Calculated properties

[r2SCAN+rVV10] 1:2 ordered perovskite barium zinc tantalate: mean atomic volume = 13.6 Å3/atom
[r2SCAN] orthorhombic calcium titanate (010) (Cmcm), O termination above Ti2O2, from the bulk band edges: conduction band minimum below the vacuum level = 4.16 eV
[r2SCAN+rVV10] Pt3AuBi8 (R-3): average Bader volume of Pt = 24.2 Å^3, average Bader volume of Au = 25.1 Å^3, average Bader volume of Bi = 26.9 Å^3
[dielectric-dependent PBE0] GaN/a-Hf0.9Er0.1O1.95 interface (remark: a learned potential made the glass; 4f levels left out): calculated band gap of the dielectric = 6.082 eV
[mBEEF] Sr3PdSn3Bi2, (10-10)-cut slab, thickness t ≈ 14 Å (ordered-cell indices): calculated bandgap energy = 0.00 eV
[r2SCAN with HSE06 band edges] hexagonal Tb3CuSnS7 (P6_3), Nd at the Tb position, in the growth environment that most promotes this defect (remark: further charges may be stable): charge-state +2 formation energy (EF at the VB maximum) = 0.49 eV, charge-state +1 formation energy (EF at the VB maximum) = -0.16 eV, charge-state 0 formation energy (EF at the VB maximum) = 0.01 eV
[r2SCAN] hexagonal strontium fluorapatite (P6_3/m): electron–LO-phonon coupling constant αe = 3.38, electron polaron binding energy = 162 meV, electron effective mass including polaronic renormalisation = 1.0 m₀, average longitudinal optical (LO) phonon energy = 46 meV
[r2SCAN] monoclinic HfTc2O6 (C2/m): shear modulus G = 114 GPa, elastic modulus (E) = 293 GPa
[HSE06] zinc-blende SiGe (F-43m), defect pair of Sn at the Ge position and P at the Si position, long-range-ordered alloy (remark: P_Si–Sn_Ge(+1) can rearrange into a lower defect): net spin moment at charge +1 = 0 Bohr magnetons
[r2SCAN+rVV10] orthorhombic BaLaAuTe3 (130) (Cmcm), Au termination above BaTe, from the bulk band edges: E_vac − E_VBM = 4.15 eV
[HSE06] trigonal NiMn2O8 (P-3): calculated minimum direct energy gap = 2.41 eV
[r2SCAN+rVV10] In2Te (P4/nmm): E_form = -0.18 eV per atom; vs experimental value: In2Te (phase not stated): formation enthalpy = -19 kcal/mol (298 K)
[r2SCAN] tetragonal Sr2Cu4AlGe3 (P-4m2): E_form = -0.36 eV per atom
[r2SCAN] cubic Cr4SnS8 (001) (F-43m), 15.0 Å thick film: density of states within about 0.2 eV of the Fermi energy = 0.183 states/eV per atom, spin polarization near EF = 89.95 %, max. atomic spin moment ms = 2.889 Bohr magnetons
[r2SCAN] hexagonal Zr4Al3C6 (10-12) (P6_3/mmc), Al termination above Zr (out of 3 Zr), C (out of AlC2), Al, C (out of 4 C), AlC (out of AlC2), Zr (out of 3 Zr), C, half a plane of C, Zr, Al, 2 Zr (out of 3 Zr), C (out of AlC2), Al, 3 C (out of 4 C), AlC (out of AlC2), 2 Zr (out of 3 Zr) and C: outward relaxation of surface Al atoms relative to the slab center = -0.23 angstrom
[r2SCAN+rVV10] face-centered cubic Rh(110) grown on SiC(110) [F-43m] (remark: this method failed a lab check: work of separation): work of separation per unit area = 3.86 J/m2
[r2SCAN+rVV10 and r2SCAN] orthorhombic Mg2CdZn2Se5 (Imm2) (remark: signs depend on the cell's orientation): d15 = -6.5 pC/N, d24 = 6.5 pC/N, d31 = -2.4 pC/N, d32 = 2.6 pC/N, d33 = -0.2 pC/N
[r2SCAN] orthorhombic BaCuScS3 (Cmcm), for T = 300 K: median heat-carrier MFP = 17 nm, median vg of heat-carrying phonons = 2.6 km s⁻¹, median phonon lifetime (heat-carrying modes) = 8.7 ps
[r2SCAN shifted to the HSE06 gap] triclinic Ag2Cu3Cl8 (P-1): long-wavelength refractive index = 2.09, ion-clamped dielectric constant = 4.35, real refractive index (589 nm) = 2.29, long-wavelength Δn = 0.440, optical birefringence at 589 nm = 0.872, direct absorption edge (α = 1 μm⁻¹) = 1.94 eV
[r2SCAN] triclinic La3IrGa (P-1): D(EF) with spin-orbit interaction = 0.73 per eV per atom
[r2SCAN] trigonal Ca3Ag2Ge (P-3m1): C11 = 84.8 GPa, C12 = 27.7 GPa, C13 = 23.6 GPa, C33 = 87.6 GPa, C44 = 24.9 GPa, C14 = -5.0 GPa
[r2SCAN] tetragonal Ga3AlP4 (I-42m) (remark: signs depend on the cell's orientation): piezoelectric modulus e14 = 0.10 C m⁻², piezoelectric modulus e36 = 0.10 C m⁻²
[r2SCAN+U+rVV10] cubic Fr2LiMoBr6 (Fm-3m): average Bader volume of Fr = 39.9 Å^3, average Bader volume of Li = 4.1 Å^3, average Bader volume of Mo = 15.3 Å^3, average Bader volume of Br = 35.8 Å^3
[r2SCAN with spin–orbit coupling] cubic TbCu4In (F-43m) (remark: The undoped crystal's own electrons and holes change the coefficient by 10 μV/K or more up to 10²⁰ per cm³ at 300 K, up to 10²¹ at 600 K and up to 10²¹ at 900 K, and the second set's often at heavier doping and lower temperature too. Those values hang on the overlap, and on giving electrons and holes the same relaxation time. r2SCAN can close a real gap. In the DFT code and without spin-orbit coupling, HSE06 gives these bands no gap): thermopower S (undoped, T = 300 K) = 11 μV/K, thermopower S (undoped, T = 600 K) = 7 μV/K, thermopower S (undoped, T = 900 K) = 3 μV/K
[r2SCAN+rVV10 shifted to the HSE06 gap] monoclinic LiGaI3 (P2_1/m): n (E ∥ b, λ = 589 nm) = 2.25, refractive index n for 589 nm light polarised almost normal to the a–b plane = 2.26, principal refractive index at 589 nm (8° from a) = 2.28
[r2SCAN+U and HSE06] monoclinic Ca2V(HPO4)2(PO4)·H2O (C2/c): ion-clamped dielectric constant = 2.75, ionic contribution to the dielectric constant = 5.84, refractive index = 1.66, birefringence δ = 0.040, reflectance R (hν < Eg) = 0.062, electronic dipole polarizability = 21.4 Å³ per formula unit
[r2SCAN] hexagonal LiMo2N3 (P6_3/mmc): K0 = 218 GPa
[r2SCAN with HSE06's shift] zinc aluminum tin oxide glass (Al/(Zn+Al+Sn) = 0.16, Sn/(Zn+Al+Sn) = 0.07) (remark: a learned potential made the glass): optical constant n at 633 nm = 1.976
[PBEsol] RbHgScF6 (P312), +1.2% uniaxial strain along [11-20]: lowest optical-branch frequency at the BZ center (negative for an imaginary mode) = 48.60 cm⁻¹, orientationally averaged electronic relative permittivity εr,∞ = 2.263, directionally averaged long-wavelength refractive index = 1.504
[HSE06] tetragonal GaZrSbO6 (P4_2nm): calculated bandgap energy = 4.41 eV
[r2SCAN+U] Na2Mn2Si2O7 (P21/c): E_form = -2.58 eV per atom
[r2SCAN+rVV10] V2CTe2 (R-3m): Vzz at the V nucleus = 0.59 ×10²¹ V/m², asymmetry parameter η of the V EFG tensor = 0.00, V NQCC (absolute value) = 0.740 MHz, highest pure quadrupole resonance frequency of vanadium = 0.159 MHz, Vzz at the C nucleus = 0.29 ×10²¹ V/m², asymmetry parameter η of the C EFG tensor = 0.00